Y2ZrCo9 (R-3m) by r²SCAN => per-atom electron population of the occupied Y(4d) states 2.4, band center ε_4d − EF of occupied Y states -2.47 eV, per-atom electron population of the occupied Zr(4d) states 3.1, band center ε_4d − EF of occupied Zr states -2.56 eV, per-atom electron population of the occupied Co(3d) states 7.8, band center ε_3d − EF of occupied Co states -2.56 eV
CInY2Zr (P4/mmm) by r²SCAN => per-atom electron population of the occupied Y(4d) states 2.0, band center ε_4d − EF of occupied Y states -2.24 eV, per-atom electron population of the occupied Zr(4d) states 2.8, band center ε_4d − EF of occupied Zr states -2.00 eV, per-atom electron population of the occupied In(5s) states 1.2, band center ε_5s − EF of occupied In states -5.81 eV
La2AgGaSe5 (Cmc21) by r2SCAN+rVV10 => per-atom electron population of the occupied Ag(4d) states 9.9, silver 4d band centre (filled states only, valence band top at zero) -3.07 eV, per-atom electron population of the occupied La(5d) states 1.8, per-atom electron population of the occupied La(4f) states 0.2, lanthanum 4f band centre (filled states only, valence band top at zero) -1.42 eV, per-atom electron population of the occupied Ga(4s) states 1.0
BiO2Zr2 (I4/mmm) by r²SCAN => per-atom electron population of the occupied Bi(6s) states 1.7, band center ε_6s − EF of occupied Bi states -11.67 eV, per-atom electron population of the occupied Bi(6p) states 3.8, band center ε_6p − EF of occupied Bi states -3.00 eV, per-atom electron population of the occupied Zr(4d) states 2.3, band center ε_4d − EF of occupied Zr states -4.35 eV
La3O12Sc5 (Ia-3d) by r²SCAN => per-atom electron population of the occupied La(5d) states 1.1, lanthanum 5d band centre (filled states only, valence band top at zero) -1.97 eV, per-atom electron population of the occupied La(4f) states 0.2, lanthanum 4f band centre (filled states only, valence band top at zero) -1.02 eV, per-atom electron population of the occupied Sc(3d) states 1.2, scandium 3d band centre (filled states only, valence band top at zero) -1.79 eV
C10H10Cl2CoN2O2 (C2/c) by r2SCAN+rVV10 => per-atom electron population of the occupied N(2p) states 3.1, nitrogen 2p band centre (filled states only, valence band top at zero) -7.20 eV, per-atom electron population of the occupied H(1s) states 0.6, hydrogen 1s band centre (filled states only, valence band top at zero) -7.16 eV, per-atom electron population of the occupied Co(3d) states 7.3, cobalt 3d band centre (filled states only, valence band top at zero) -2.03 eV
C6H2Cl3NO2 (P-1) by r2SCAN+rVV10 => per-atom electron population of the occupied C(2p) states 2.6, carbon 2p band centre (filled states only, valence band top at zero) -4.98 eV, per-atom electron population of the occupied H(1s) states 0.7, hydrogen 1s band centre (filled states only, valence band top at zero) -5.80 eV, per-atom electron population of the occupied O(2p) states 4.4, oxygen 2p band centre (filled states only, valence band top at zero) -3.18 eV
Co2IrO9Sr3 (C2) by r2SCAN+U => per-atom electron population of the occupied Co(3d) states 6.8, cobalt 3d band centre (filled states only, valence band top at zero) -4.70 eV, per-atom electron population of the occupied Ir(5d) states 6.0, iridium 5d band centre (filled states only, valence band top at zero) -5.12 eV, per-atom electron population of the occupied O(2p) states 5.1, oxygen 2p band centre (filled states only, valence band top at zero) -2.75 eV
Rh5RuTa4 (P-1) by r²SCAN => per-atom electron population of the occupied Ta(5d) states 3.8, band center ε_5d − EF of occupied Ta states -3.22 eV, per-atom electron population of the occupied Ru(4d) states 7.3, band center ε_4d − EF of occupied Ru states -2.97 eV, per-atom electron population of the occupied Rh(4d) states 8.2, band center ε_4d − EF of occupied Rh states -3.29 eV
AuBa4Pd3 (Pmm2) by r²SCAN => per-atom electron population of the occupied Ba(5p) states 6.0, band center ε_5p − EF of occupied Ba states -14.08 eV, per-atom electron population of the occupied Pd(4d) states 9.7, band center ε_4d − EF of occupied Pd states -2.55 eV, per-atom electron population of the occupied Au(5d) states 9.8, band center ε_5d − EF of occupied Au states -4.82 eV
B2OsTa2 (P4/mnc) by r²SCAN => per-atom electron population of the occupied Ta(5d) states 3.9, band center ε_5d − EF of occupied Ta states -4.02 eV, per-atom electron population of the occupied Os(5d) states 6.8, band center ε_5d − EF of occupied Os states -3.93 eV, per-atom electron population of the occupied B(2p) states 2.6, band center ε_2p − EF of occupied B states -4.79 eV
C6H12N2NiO6 (P21) by r2SCAN+U+rVV10 => per-atom electron population of the occupied C(2p) states 2.4, carbon 2p band centre (filled states only, valence band top at zero) -5.95 eV, per-atom electron population of the occupied O(2p) states 4.8, oxygen 2p band centre (filled states only, valence band top at zero) -4.01 eV